AgGaI4 in P-42c; r²SCAN; magnetic moment 0.00 μB per formula unit
Rh₂CeGe₂ in I4/mmm, tetragonal; r²SCAN (remark: doubtful; other calculations of this phase find no net moment); magnetic moment 0.72 μB per formula unit
BaMoPO6 in P312; GGA-PBEsol (remark: another spin order may be lower); magnetic moment 1.0 μB per formula unit
TaLiO₂ in P6₃/mmc, hexagonal; HSE; magnetic moment 0.00 μB per formula unit
Zn₄Ni₂Mn in R3̄m, rhombohedral; GGA-PBEsol (remark: another spin order may be lower); magnetic moment 3.60 μB per formula unit
BeB₂ON₂ in Cmc2₁, orthorhombic; r²SCAN; magnetic moment 0.00 μB per formula unit
Ga₂Cd₃Sr in P6/mmm, hexagonal; r²SCAN; magnetic moment 0.00 μB per formula unit
Gd2BrCl3 in P3m1; r²SCAN (remark: the magnetic order is undecided); magnetic moment 16.00 μB per formula unit
CrSbO4 in Cmcm; SCAN (remark: not the ground state); magnetic moment 3.0 μB per formula unit
Cu₃Ir in Pnma, orthorhombic; r²SCAN; magnetic moment 0.00 μB per formula unit
BaBH₄Br in R3m, rhombohedral; r²SCAN+rVV10; magnetic moment 0.00 μB per formula unit
NiCo₃Fe₄ in Cmmm, orthorhombic; GGA-PBEsol (remark: another spin order may be lower); magnetic moment 17.01 μB per formula unit
SnHg₃F₆ in R3̄, rhombohedral; r²SCAN+rVV10; magnetic moment 0.00 μB per formula unit
Nb₃Al₅O₁₂ in P6₃/m, hexagonal; r²SCAN; magnetic moment 0.00 μB per formula unit
Ta₃O₇F in Cmmm, orthorhombic; r²SCAN; magnetic moment 0.00 μB per formula unit
W₂HgSmO₈ in P1̄, triclinic; r²SCAN (remark: 4f moments left out); magnetic moment 0.00 μB per formula unit
Nb₂₅Rb₂Sb₆Te₄I₂ in P4̄m2, tetragonal; r²SCAN+rVV10; magnetic moment 0.00 μB per formula unit
MoSiO₆P in P2₁/c, monoclinic; r²SCAN+U+rVV10; magnetic moment 0.00 μB per formula unit
Cs2MoF5 in P4/mmm; DSH (remark: not the ground state); magnetic moment 3.00 μB per formula unit
Ta₂Lu₃NaRb₄O₁₂ in P222₁, orthorhombic; r²SCANh; magnetic moment 0.00 μB per formula unit
orthorhombic Al₆Mn; r²SCAN; magnetic moment 0.00 μB per formula unit
CrGaO₂ in R3̄m, rhombohedral; r²SCAN+U; magnetic moment 0.00 μB per formula unit
Fe6PtNi in P4/mmm; GGA-PBE (remark: another spin order may be lower); magnetic moment 17.46 μB per formula unit
NiCu₂PSe₄ in P1, triclinic; r²SCAN; magnetic moment 0.00 μB per formula unit